Calculated properties

vdW-DF-C09 predicts that ZnCu3O4 [Pm-3m] has an E<sub>f</sub> of -0.9 eV/atom. r²SCAN gives BaMg6Ag2 [P4/mmm] a D(E<sub>F</sub>) of 0.46 per eV per atom. DFT-LDA predicts that HgCdBeSe<sub>3</sub> [Cm, no. 8] (remark: doubtful: it includes the strain energy of another functional's geometry) has an E<sub>f</sub> of -0.5 eV/atom. PET-MAD, on structures that it relaxed and DFT didn't gives the (11-22) Sn<sub>3</sub>Zr<sub>5</sub>S surface [P6<sub>3</sub>/mcm, no. 193] (remark: on (11−22), with the saddle 1.31 eV below the gas) an activation energy for dissociative chemisorption of N<sub>2</sub>(g) (ML potential energies and geometries) of 0.00 eV.